Calculated properties

When the nickel palladium thallium hydride NiPd11Tl4H3 (space group I-4m2) (ISPIN = 1) is calculated with r²SCAN, the calculated density is 12.75 g/cm3, the cohesive energy of the solid is 3.65 eV/atom and the total DOS at the Fermi energy is 0.214 per eV per atom. We ran r2SCAN with hybrid band edges on a Ta0.7Sc0.3O1.6N0.4 gate dielectric on 4H-SiC (remark: a learned potential made the glass) and found that its VBO (barrier for holes) is 1.39 eV. When C22H30FeO4 (space group P-1) is calculated with r2SCAN+rVV10 shifted to the HSE06 gap, the principal refractive index at 589 nm (46° from b) is 1.63, the RI at 589 nm (vibration direction 48° from a) is 1.64 and the n (λ = 589 nm, E at 14° to c) is 1.72. We ran r²SCAN on an orthorhombic inverse perovskite Ca3GeO(001) slab (space group Pnma) (terminated by 2 Ca over Ca, from the bulk band edges) (remark: The ionisation energy lies outside the usual range, so it may be wrong) and found that its CBM depth below vacuum is 1.34 eV. When the strontium platinum arsenide Sr2PtAs3 (space group Fmmm) is calculated with r2SCAN+rVV10, the L* value is 71, the a* coordinate in CIELAB color space is -2, the b* is -4 and the metric chroma C*_ab is 4. When the rhodium bromide RhBr3 (space group C2/m) (absolute temperature 600 K) is calculated with r2SCAN+rVV10, the third- to second-order force ratio F_3/F_2 in percent at classical thermal displacements is 23, the four-phonon scattering as a percentage of all scattering of heat-carrying phonons is 12 and the percentage contribution of tunneling to thermal conductivity is 4. When PbCrAsO6 (space group P312) is calculated with r2SCAN+U, the first-neighbor distance r(As–O) is 1.83 angstrom, the first-neighbor distance r(Cr–O) is 1.86 angstrom and the first-neighbor distance r(Pb–O) is 2.52 angstrom. When ordered Sc0.75Ga0.25N (space group Cmmm) is calculated with GGA-PBEsol, the theoretical minimum direct band gap is 0.412 eV. We ran r2SCAN+U on MnPdIrO6 (space group P-31c) and found that its magnitude of the O quadrupole coupling constant is 6.58 MHz and its highest pure quadrupole resonance frequency of oxygen is 1.93 MHz. When the lanthanum cobalt indium telluride LaCoIn2Te (space group P4/mmm) is calculated with r2SCAN+rVV10, the plasma energy ħω_p is 2.50 eV, the RMS Fermi velocity is 5.61 ×10⁵ m/s, the ρλ is 45.7 ×10⁻¹⁶ Ω m², the lowest Drude plasma frequency is 2.22 eV, the ω_p,max is 2.62 eV and the ρλ along the most favorable axis is 42.7 ×10⁻¹⁶ Ω m². When the (116) surface of Ti4Ga2AlGe5 (space group I-4m2) is calculated with GGA-PBEsol, the surface energy σ is 1.54 J/m^2. When the scandium manganese silicide Sc2MnSi (space group Amm2) is calculated with r²SCAN, the elastic constant C11 is 167 GPa, the elastic constant C12 is 78.4 GPa, the elastic constant C13 is 42.0 GPa, the elastic constant C22 is 71.8 GPa, the elastic constant C23 is 50.1 GPa and the elastic constant C33 is 170 GPa. When the strontium scandium iridium oxide SrScIrO6 (space group P312) is calculated with r²SCAN, the D(E_F) is 0.52 per eV per atom. When the manganese gold fluoride MnAu2F8 (space group P2_1/c) is calculated with r2SCAN+U (remark: without LO-TO splitting), the highest optical phonon frequency at Γ is 623 cm^-1. When the niobium cobalt germanide Nb3Co4Ge4 (space group Immm) is calculated with GGA-PBEsol, the DOS near E_F (about ±0.4 eV) is 0.690 states/eV per atom. When Ti3Fe2Pd intermetallic (space group P4/mmm) is calculated with r²SCAN, the theoretical band gap is 0.00 eV. When Mo4Cr3 intermetallic (space group I4/mmm) is calculated with r2SCAN+rVV10, the ΔH_f is 0.19 eV/atom. We ran r²SCAN on the lanthanum actinium gallium nitride La2AcGaN4 (space group Cmcm) and found that its splitting of the top two valence bands is 0.00 eV. We ran r²SCAN on LaAu (space group R-3m) and found that its DOS near E_F (about ±0.2 eV) is 0.930 states/eV per atom, its mean Fermi speed is 4.626 10⁵ m/s, its G_H is 11.10 GPa, its Hill-averaged Young's modulus is 31.35 GPa, its energy difference ΔE with respect to the Pnma phase is 118.9 meV per atom and its ν_H is 0.412. When Si2SnGe (space group Cc) is calculated with HSE, the average distance from Ge to its 4 nearest neighbors is 2.524 angstrom and the average distance from Sn to its 4 nearest neighbors is 2.613 angstrom. When Zr3Rh2IrAl3 (space group P-62m) is calculated with r²SCAN, the elastic constant C11 is 225 GPa, the elastic constant C12 is 115 GPa, the elastic constant C13 is 157 GPa, the elastic constant C33 is 173 GPa and the elastic constant C44 is 72.1 GPa. We ran HSE on the lutetium gallium fluoride LuGaF6 (space group R-3) and found that its theoretical minimum direct band gap is 9.08 eV. We ran r²SCAN on a CdZnSeS(11-20) slab (space group R3m) and found that its surface energy σ is 0.43 J/m^2. When Fdd2 Sr3P4(010) on Pnma GeSe(100) is calculated with r2SCAN+rVV10 with HSE06 band edges, the valence band discontinuity ΔE_v (positive if higher in Sr3P4) is -0.253 eV and the conduction band discontinuity ΔE_c (positive if higher in Sr3P4) is -0.0842 eV.